{"formula": "Na2CrO4", "sg": "Cmcm", "xc": "PET-MAD-S 1.6 (machine-learned potential)", "cell volume (Z = 4) [Å³]": 377.5}
{"formula": "PbSe2", "sg": "I4/mcm", "xc": "PET-MAD-S 1.6 (machine-learned potential)", "cell volume [Å³]": 328.9, "number of atoms in the cell": 12}
{"formula": "MnAl2O4 spinel", "sg": "Fd-3m", "xc": "revPBE", "cell volume [Å³]": 576.2, "number of formula units Z": 8, "volume per atom [Å³]": 10.29}
{"formula": "BaVH6", "sg": "R-3", "xc": "GAM", "remark": "doubtful", "cell volume (hexagonal axes) [Å³]": 316.5, "number of formula units Z": 3}
{"formula": "Cu2HgSnSe2S2", "sg": "C2", "xc": "r²SCAN+rVV10", "cell volume (16 atoms) [Å³]": 361.8}
{"formula": "In4PAsSb2", "sg": "R3m", "xc": "r²SCAN", "cell volume (hexagonal axes, 24 atoms) [Å³]": 745.9}
{"formula": "TiTaV2C4", "sg": "C2/m", "xc": "r²SCAN", "cell volume (16 atoms) [Å³]": 157.0, "volume per atom [Å³]": 9.814}
{"formula": "perovskite KZnF3", "sg": "Pm-3m", "xc": "DFT-LDA", "cell volume (5 atoms) [Å³]": 63.13, "volume per atom [Å³]": 12.63}
{"formula": "Mn7Co", "sg": "Im-3m", "xc": "PET-OMat-S (machine-learned potential)", "cell volume [Å³]": 183.1, "number of atoms in the cell": 16}
{"formula": "Ti3Pt5", "sg": "Ibam", "xc": "GGA-PBE", "cell volume [Å³]": 501.1, "number of atoms in the cell": 32}
{"formula": "β-NaFeO2-type ZnGeN2", "xc": "DFT-LDA", "cell volume [Å³]": 175.8, "number of atoms in the cell": 16}
{"formula": "Mn3Pd2Ni2", "sg": "R3m", "xc": "GGA-PBE", "remark": "not the ground state; doubtful", "cell volume (hexagonal axes) [Å³]": 266.5, "number of formula units Z": 3, "volume per atom [Å³]": 12.69}